DFT results

Compound & Symmetry & Case & Method & Remark & Result \\
\hline
I4/mmm HfH$_{2}$(101)/P$\bar{3}$m1 CaMg$_{2}$As$_{2}$(0001) interface & - & - & r2SCAN+rVV10 & - & shortest distance across the interface 2.16 angstrom; interface dipole (ID) 1.17 eV \\
GdScCu$_{2}$O$_{2}$Te$_{2}$ & #99 & - & hybrid DFT (HSE06) & - & mean atomic volume 18.0 Å3/atom \\
LiSmS2 & R-3m & - & DFT (r2SCAN) & - & ⟨q$_{Bader}$⟩(Li) 0.91 e; ⟨q$_{Bader}$⟩(Sm) 1.94 e; ⟨q$_{Bader}$⟩(S) -1.42 e \\
SrPb$_{4}$Se$_{4}$S & #71 & (100)-plane biaxial strain: -3%, cell clamped out of plane & DFT (PBEsol) & - & electron effective mass 0.21 m₀ \\
monoclinic metaboric acid (HBO$_{2}$) & - & hole transport & r2SCAN + spin-orbit coupling & The holes are so heavy that they may hop rather than move in bands, which the calculation assumes & thermopower S with 1e+18 carriers/cm³ at 600 K 840 uV/K; thermopower S with 1e+19 carriers/cm³ at 600 K 642 uV/K; thermopower S with 1e+20 carriers/cm³ at 600 K 444 uV/K; thermopower S with 1e+21 carriers/cm³ at 600 K 246 uV/K \\
TaNbIr$_{2}$Ge$_{2}$ & #6 & - & hybrid DFT (HSE06) & - & calculated smallest direct gap 1.53 eV; calculated band gap including spin-orbit coupling 1.36 eV; calculated spin-orbit-corrected direct band-gap energy 1.51 eV \\
hexagonal La2O3 & P-3m1 & interstitial O & hybrid DFT (HSE06) & - & ZPL of the conduction-band-to-defect transition (initial charge state +1) 4.73 eV; relaxation energy for electron capture in charge state +1 1.22 eV; PL peak position for radiative electron capture by the +1 charge state 3.51 eV; emission bandwidth at room temperature for electron capture by a center of charge +1 0.85 eV \\
Na$_{3}$Sr(BO$_{3}$)$_{2}$ & #164 & - & DFT (r2SCAN) & - & visible light transmittance of a 10 nm film 99 %; spectral width of the indefinite-permittivity range 0.40 eV; mean imaginary dielectric constant ε₂ due to interband transitions at wavelengths of 800 to 2500 nm 0.98 \\
LaAgZn$_{3}$ & #63 & - & DFT (r2SCAN) & - & interband contribution to ε$_{2}$ at 3 eV 6.6; interband contribution to ε$_{2}$ at 5 eV 7.2 \\
Y$_{3}$O$_{3}$Se & #148 & - & DFT (r2SCAN) & - & electron Fröhlich coupling constant 1.03; conduction-band polaron binding energy 56 meV; polaron effective mass m*$_{p}$ (electron) 0.71 m₀; Fröhlich coupling constant α for holes 2.67; hole polaron binding energy 151 meV; average ħω_LO 54 meV \\
VTaCSi & #164 & O replacing C (next to 6 V), site fraction 1/8 & rMS-RPBEl & - & ΔE$_{sub}$ -1.21 eV \\
(NH$_{4}$)$_{2}$CuCl$_{4}$·2H$_{2}$O & #136 & - & r2SCAN+rVV10 & - & local magnetic moment on Cu 0.68 μB \\
Nb$_{4}$Tl$_{2}$C$_{3}$ & #164 & - & r2SCAN+rVV10 & - & volumetric mass density 10.11 g/cm^3; signed distance to the hull of all other phases (positive above) 84 meV/atom; cohesive energy 6.56 eV/atom; total density of states (TDOS) at E$_{F}$ 0.39 per eV per atom \\
ScBiH$_{2}$ClI$_{3}$ & #156 & - & MACE-MPA-0+D3(BJ) (machine-learned potential) & - & softest optical mode frequency at q = 0 (negative if unstable) -46.11 1/cm \\
MgPd7Se2 & I4/mmm & - & DFT (r2SCAN) & - & Pd 4d PDOS at E$_{F}$ (states/eV/Pd atom) 0.62; Se 4p PDOS at E$_{F}$ (states/eV/Se atom) 0.93 \\
Ho2Ge2O7 & P41212 & - & DFT (r2SCAN) & signs depend on the cell's orientation & piezoelectric charge coefficient d14 -1.9 pC/N \\
Sr$_{5}$(O$_{2}$)(PO$_{4}$)$_{3}$ & #176 & - & DFT (r2SCAN) & - & ⟨V$_{Bader}$⟩(Sr) 16.4 Å3; ⟨V$_{Bader}$⟩(P) 2.8 Å3; ⟨V$_{Bader}$⟩(O) 15.0 Å3 \\
MnZn$_{4}$ & #12 & - & DFT (r2SCAN) & - & intraband plasma frequency 5.02 eV; root-mean-square Fermi velocity 6.56 ×10⁵ m/s; ρλ 13.6 ×10⁻¹⁶ Ω m²; plasma frequency along the direction where it is lowest 4.19 eV; Drude plasma energy (maximum over directions) 5.43 eV; ρλ along the most favorable axis 12.0 ×10⁻¹⁶ Ω m² \\
TiIBr & #156 & - & r2SCAN+D4 & - & volumetric mass density 4.65 g/cm^3; signed distance to the hull of all other phases (positive above) 19 meV/atom \\
LuWB$_{4}$ & #55 & - & DFT (r2SCAN) & - & volumetric mass density 10.85 g/cm^3; signed distance to the hull of all other phases (positive above) -43 meV/atom; cohesive energy 6.81 eV/atom \\
Cs6Ti2O7 & P21/c & - & DFT (r2SCAN) & - & E$_{hull}$ 0.0 meV/atom; cohesive energy 4.62 eV/atom; volumetric mass density 4.60 g/cm^3 \\
BaGe$_{2}$F$_{6}$ & #15 & (001)-oriented surface, F-terminated, with F and F beneath, from the bulk band edges & hybrid DFT (HSE06) & - & surface IP 7.31 eV \\
SrY$_{6}$OsBr$_{12}$ & #148 & - & DFT (r2SCAN) & - & Curie temp. 39 K; mean-field transition temperature T$_{MF}$ 177 K; T$_{CW}$ 170 K; spin-wave bandwidth 336 meV \\
Zr8FeGa2 & C2/m & - & DFT (r2SCAN) & - & mean atomic volume 20.7 Å3/atom \\